DFT results

| Formula | Space group | Case | Functional | Average lattice thermal conductivity at 300 K (BTE, r2SCAN) with the atomic mass of one element changed [W m⁻¹ K⁻¹] | Lattice thermal conductivity along the most conductive direction at 300 K (BTE, r2SCAN, atomic mass of one element changed) [W m⁻¹ K⁻¹] | r2SCAN BTE phonon thermal conductivity κph in the direction of poorest heat conduction at 300 K, with one element assigned a different mass [W m⁻¹ K⁻¹] | Ratio of maximum to minimum directional lattice thermal conductivity at 300 K from the Boltzmann transport equation with r2SCAN and an altered atomic mass for one element | Direction-averaged κL at 300 K without isotope scattering (r2SCAN phonon BTE, modified atomic mass for one element) [W m⁻¹ K⁻¹] | Average phonon linewidth-to-frequency ratio at 300 K from the r2SCAN Boltzmann transport equation with the mass of one element modified [%] |
|---|---|---|---|---|---|---|---|---|---|
| sulvanite-type TaCu3S4 | - | temperature: 300, mass of: Cu, mass: 225.8 | Boltzmann equation in r²SCAN, with Cu's mass set to 225.8 | 2.85 | 2.85 | 2.85 | 1.00 | 2.87 | 4.36 |
| SnMgN2 | No. 33 | temperature: 300, mass of: Mg, mass: 65.4 | Boltzmann equation in r²SCAN, with Mg's mass set to 65.4 | 49.82 | 54.61 | 45.90 | 1.19 | 61.84 | 0.37 |
| chalcopyrite SnCdP2 | No. 122 | temperature: 300, mass of: P, mass: 74.9 | Boltzmann equation in r²SCAN+rVV10, with P's mass set to 74.9 | 12.26 | 12.45 | 12.16 | 1.02 | 12.44 | 1.23 |
| scheelite-type VYO4 | - | temperature: 300, grain: 20, mass of: Y, mass: 175.0 | Boltzmann equation in r²SCAN, with Y's mass set to 175 | 6.35 | 6.75 | 5.55 | 1.22 | 6.36 | 1.68 |
| Be3ZnSe4 | No. 215 | temperature: 300, mass of: Zn, mass: 9.0 | Boltzmann equation in r²SCAN, with Zn's mass set to 9 | 52.68 | 52.68 | 52.68 | 1.00 | 78.73 | 0.33 |
| GaZn2CuTe4 | No. 121 | temperature: 300, mass of: Cu, mass: 107.9 | Boltzmann equation in r²SCAN, with Cu's mass set to 107.9 | 8.83 | 8.97 | 8.76 | 1.02 | 9.00 | 1.15 |
| Bi2Mg2Ca | No. 164 | temperature: 300, grain: 50, mass of: Mg, mass: 9.0 | Boltzmann equation in r²SCAN, with Mg's mass set to 9 | 5.32 | 5.45 | 5.25 | 1.04 | 5.34 | 1.66 |